Within DFT-r2SCAN, Si3Ti2V (Amm2, orthorhombic) (at 8 GPa) is found to have a lowest optical phonon at the zone centre (negative if imaginary) of 169.9 cm⁻¹.

Bi2OSe2 (C2/m, monoclinic) was studied in MACE-MPA-0+D3(BJ) (machine-learned potential), where its lowest optical phonon at the zone centre (negative if imaginary) equals 35.35 cm⁻¹.

CuInSn2 (P4/mmm, tetragonal) was studied in DFT-HSE06, where its lowest optical phonon at the zone centre (negative if imaginary) equals -43.36 cm⁻¹.

Within DFT-PBEsol, MoNi4Pd (F-43m, cubic) is found to have a lowest optical phonon at the zone centre (negative if imaginary) of 102.3 cm⁻¹.